Simulation summary

CsGaUO2(PO4)2 (P-1) | r²SCAN | computed spin-orbit-corrected direct band-gap energy: 2.43 eV
Hg3OsSc4 (P4/mmm, tetragonal) | r²SCAN | N(E_F) with SOC: 0.67 per eV per atom
Cu2HgGeTe3S (Cm) | r²SCAN+rVV10 | N(E_F) with SOC: 0.017 per eV per atom
Zn3CdO4 (Pmn2_1, orthorhombic), O-site vacancy, site 2a at 0 0.8 0.13 | r²SCAN with HSE06 band edges (remark: further charges may be stable) | (+2/0) thermodynamic transition level above the valence band edge: 1.39 eV | (+2/0) thermodynamic transition level below the conduction band edge: 0.60 eV
Sn4Ni3 (C2/m, monoclinic), at 5 GPa | GGA-PBEsol | computed band gap E_g: 0.0 eV [expt.: Sn4Ni3 (C2/m) at ambient pressure: band gap = 0 eV (metallic, no gap)]
InCoSr3O6 (R-3c, rhombohedral) | r²SCAN+U | max. polar LO freq.: 596 cm^-1
Im-3m Li (110) grown on Fm-3m VH2 (110), coincidence cell 4 | r²SCAN+rVV10 | ideal work of separation: 1.69 J/m^2 | minimum distance across the interface d_min: 1.72 angstrom | work function of Li minus that of VH2: -0.527 eV
Ti3Ta2CN4 (P-6m2, hexagonal) | GGA-PBEsol | wavenumber of the lowest-lying optical phonon at the Brillouin zone centre (negative if imaginary): 88.71 cm^-1
PdTa (P4/nmm, tetragonal), substitutional Y impurity at the Pd site, 1 in 16 | r²SCAN | lattice parameter along the a axis: 3.300 angstrom | lattice parameter c: 6.151 angstrom | ⟨d⟩ from the doped site to its 14 NNs: 3.041 angstrom | per-atom volume change ΔV/V_0: 2.172 %
Cu11V6O26 (P-1) | r²SCAN+U | compression modulus: 79 GPa
In3Y9C2 (P-3m1, trigonal) | r²SCAN | ε_2 at 0.5 eV excluding the intraband (Drude) term: 23 | ε_2 at 0.75 eV excluding the intraband (Drude) term: 15 | ε_2 at 1 eV excluding the intraband (Drude) term: 19 | ε_2 at 1.25 eV excluding the intraband (Drude) term: 22 | ε_2 at 1.5 eV excluding the intraband (Drude) term: 19 | ε_2 at 2 eV excluding the intraband (Drude) term: 17
Be13Th (Fm-3c, cubic) | r²SCAN | elastic constant C11: 285 GPa | elastic constant C12: 36.6 GPa | elastic constant C44: 129 GPa
BaLu6Ge7O24 (P21/m) | r²SCAN | electronic contribution to the dielectric constant: 3.35 | ε_ion: 6.92 | n: 1.83 | birefringence: 0.022 | below-bandgap Fresnel reflectance: 0.086 | electronic polarizability: 55.0 Å³ per formula unit
AlPtNiLa (R3m, rhombohedral) | r²SCAN | ε_2 at 3 eV excluding the intraband (Drude) term: 9.1 | ε_2 at 5 eV excluding the intraband (Drude) term: 5.5
TlSb2O4Br (P4/mmm) | HSE | formation energy per atom: -1.0 eV/atom
amorphous N40O20Si40, substitutional Cl impurity at the O site, mean over sites, Fermi level at the valence band's top, against Cl2 molecules and O2 molecules | HSE (remark: this method failed its lab check in oxides; a learned potential made the glass) | defect formation energy (q = +1): 2.39 eV | defect formation energy (q = 0): 5.52 eV | defect formation energy (q = -1): 8.10 eV